First-principles data

With DFT-PBEsol, we obtain for a substitutional Ta impurity at the Hf site in hafnium digermanide [C2/c] (1 of 10 replaced) a N(E) within ~0.4 eV of EF of 0.326 states/eV per atom.

With TM, we obtain for RuC₂ [Immm] a N(E) within ~0.4 eV of EF of 0.255 states/eV per atom.

Calculations on ZrTiPt₂Si₄ [Amm2] (1/1 superlattice) with HSEsol yield a N(E) within ~0.4 eV of EF of 0.208 states/eV per atom.

With DFT-r2SCAN, we obtain for a substitutional Cl impurity at the Se site (site 2 of 2) in In₅Se₆ [C2/m] (16.7% Cl substitution) a N(E) within ~0.4 eV of EF of 0.027 states/eV per atom.

Calculations on a neutral Ir antisite on the Ag site in Sc₄Ir₃Ag [R-3m] (32-atom host supercell) with DFT-HSE06 yield a N(E) within ~0.4 eV of EF of 0.362 states/eV per atom.

Calculations on Sb₅AsP₆ [P31m] with HSE06+D3(BJ) yield a N(E) within ~0.4 eV of EF of 0.136 states/eV per atom and an AsP–SbP mixing energy (P-3m1 endmembers as reference) of 5.281 meV/atom.

Calculations on WAl₄ [P1] with r2SCAN+rVV10 yield a N(E) within ~0.4 eV of EF of 0.304 states/eV per atom.

Calculations on PtPdSe₃S [Cm] with DFT (LDA) yield a N(E) within ~0.4 eV of EF of 0.221 states/eV per atom.

Calculations on ZrTiCl4F2 [I4/mmm] with SOGGA yield a N(E) within ~0.4 eV of EF of 0.474 states/eV per atom, a spin polarisation of the electronic states near the Fermi level of 67.05 % and a largest single-site spin moment (m_max) of 1.310 μ_B.

With LAK, we obtain for HfSn2NbS8 [C2/m] a N(E) within ~0.4 eV of EF of 0.277 states/eV per atom.

With r2SCAN+SOC, we obtain for Ta substituting for Ti in TiCuAl2 [Cm] (1 in 9) a N(E) within ~0.4 eV of EF of 0.588 states/eV per atom.

With DFT (LDA), we obtain for a substitutional Zn impurity at the Co site in CsCo₂Se₂ [I4/mmm] (10% Zn substitution) a N(E) within ~0.4 eV of EF of 0.900 states/eV per atom, a spin polarisation of the electronic states near the Fermi level of 4.15 %, a cell spin magnetic moment of 7.05 μ_B and a largest single-site spin moment (m_max) of 0.736 μ_B.

With SOGGA11, we obtain for paramontroseite vanadium(IV) oxide (ε_biax = -1.6% in the (010) plane) a N(E) within ~0.4 eV of EF of 0.582 states/eV per atom, a spin polarisation of the electronic states near the Fermi level of 77.43 % and a largest single-site spin moment (m_max) of 0.979 μ_B.

Calculations on Zr₄NiS₈ [C2/m] with DFT-r2SCAN yield a N(E) within ~0.4 eV of EF of 0.335 states/eV per atom.

With DFT-HSE06, we obtain for Ru₄Cu₃NiP₄ [P-43m] (same cell size and shape as Ru₄NiPd₃P₄) (remark: doubtful) a N(E) within ~0.4 eV of EF of 0.324 states/eV per atom.

With DFT-PBEsol, we obtain for PuGa₂ [P6/mmm] a N(E) within ~0.4 eV of EF of 1.954 states/eV per atom, a spin polarisation of the electronic states near the Fermi level of 69.91 % and a largest single-site spin moment (m_max) of 5.218 μ_B.

Calculations on SrY₂Al₉ [R-3m] with DFT-r2SCAN yield a N(E) within ~0.4 eV of EF of 0.431 states/eV per atom.

With rMGGAC, we obtain for Sn substituting for Cr in AlB2-type CrB2 [P6/mmm] (25% Sn) a N(E) within ~0.4 eV of EF of 0.317 states/eV per atom, a spin polarisation of the electronic states near the Fermi level of 46.11 %, a cell spin magnetic moment of 7.59 μ_B and a largest single-site spin moment (m_max) of 2.681 μ_B.

Calculations on AgInSe2 [C2/m] with BEEF-vdW yield a N(E) within ~0.4 eV of EF of 0.310 states/eV per atom.

Calculations on AuAg₆In₂ [C2/m] with DFT-r2SCAN yield a N(E) within ~0.4 eV of EF of 0.269 states/eV per atom, a G_Hill of 24.63 GPa, a VRH-averaged elastic modulus E of 68.12 GPa, a Poisson's ratio (Voigt–Reuss–Hill average) of 0.383, a longitudinal sound velocity vl (polycrystalline) of 3.460 km s⁻¹ and an aggregate shear-wave velocity VS of 1.506 km s⁻¹.

With DFT-PBEsol, we obtain for Ba₄Sn₂Bi₅ [P2/m] a N(E) within ~0.4 eV of EF of 0.482 states/eV per atom.

With DFT-PBEsol, we obtain for a substitutional Au impurity at the Pd site in Ta₃Pd₂ [I4/mmm] (25% Au substitution) a N(E) within ~0.4 eV of EF of 0.705 states/eV per atom.

With optB88-vdW, we obtain for a substitutional Hg impurity at the Au site in Ca₄AuBi₃ [P4/mmm] (1 of 4 replaced) a N(E) within ~0.4 eV of EF of 0.368 states/eV per atom.

Calculations on LaOs₄As₁₂ [Im-3] (-0.8% uniaxial deformation along [111]) with DFT-PBEsol yield a N(E) within ~0.4 eV of EF of 0.562 states/eV per atom, a ΔE vs. the undeformed cell of 0.707 meV/atom and an axial stress under uniaxial loading (tensile positive) of -1.565 GPa.

With DFT-HSE06, we obtain for URhAl [P-62m] a N(E) within ~0.4 eV of EF of 0.504 states/eV per atom, a spin polarisation of the electronic states near the Fermi level of 6.33 % and a largest single-site spin moment (m_max) of 1.988 μ_B. Experimentally, it has an ordered moment of 0.94 μB (ZrNiAl type, for U, polarized neutron diffraction).

Calculations on CaMgAg₄In₂ [C2/m] with DFT-r2SCAN yield a N(E) within ~0.4 eV of EF of 0.324 states/eV per atom.

Calculations on a neutral Si vacancy in CaPt3Si [I4mm] (25-atom cell) with AM05 yield a N(E) within ~0.4 eV of EF of 0.321 states/eV per atom.

With BLYP, we obtain for Mn5Si3-type Zr₅Si₃ [P6₃/mcm] a N(E) within ~0.4 eV of EF of 0.553 states/eV per atom.

With rMS-RPBEl, we obtain for V₂Mo₂SSe₇ [P3m1] a N(E) within ~0.4 eV of EF of 0.146 states/eV per atom, a spin polarisation of the electronic states near the Fermi level of -30.08 % and a largest single-site spin moment (m_max) of 1.077 μ_B.

Calculations on Zr₄Co₃NiSi₄ [I-42m] (ε_biax = +1% in the (001) plane) with DFT-PBEsol yield a N(E) within ~0.4 eV of EF of 1.155 states/eV per atom, a ΔE vs. the undeformed cell of 2.538 meV/atom and a mean in-plane stress (negative in compression) of 2.684 GPa.

Calculations on a neutral Pt vacancy in CaPt4Ag [F-43m] (24-atom cell) with rev-vdW-DF2 yield a N(E) within ~0.4 eV of EF of 0.562 states/eV per atom.

Calculations on ZrV₂N₃ [R32] (same cell size and shape as ZrNb₂N₃) with SCAN+rVV10 yield a N(E) within ~0.4 eV of EF of 0.380 states/eV per atom, a spin polarisation of the electronic states near the Fermi level of -29.19 % and a largest single-site spin moment (m_max) of 1.725 μ_B.